DFT results

## AuRh [P4/mmm]
GGA-PBEsol results
volume of the unit cell (2 atoms): 30.39 Å³

## Na2In2GeSe6 [Cc]
vdW-DF2 results
volume of the conventional unit cell: 1397 Å³
number of atoms in the cell: 44

## Sr3CaF8 [Pm-3m]
GGA-PBEsol results
volume of the unit cell: 183.7 Å³
number of formula units Z: 1

## Cu4FeRh [Amm2]
MACE-MPA-0 (machine-learned potential) results
volume of the conventional unit cell (12 atoms): 150.6 Å³

## Cd2Mg3Ni2Sc5 [F-43m]
r²SCAN results
volume of the conventional unit cell: 1966 Å³
number of atoms in the cell: 96

## MoSe [I4/mmm]
r²SCAN+rVV10 results
conventional cell volume (8 atoms): 162.4 Å³

## CeGe2MnNi [I-4m2]
GGA-PBEsol results
unit cell volume: 166.9 Å³
number of atoms in the cell: 10

## cubic RbBH4 [F-43m]
GGA-PBE results
unit cell volume: 348.2 Å³
number of formula units Z: 4

## Cd3Zn2HgO6 [C2/m]
MACE-MPA-0 (machine-learned potential) results
cell volume V: 305.2 Å³
number of formula units Z: 2

## Y3PTe2 [P-3m1]
GGA-PBEsol results
unit-cell volume: 155.9 Å³
number of formula units Z: 1
volume per atom: 25.98 Å³

## FeCoNi2 [P4/mmm]
GGA-PBEsol results
conventional cell volume: 42.31 Å³
number of formula units Z: 1

## chalcopyrite AGSe
LAK results
cell volume V (Z = 4): 422.1 Å³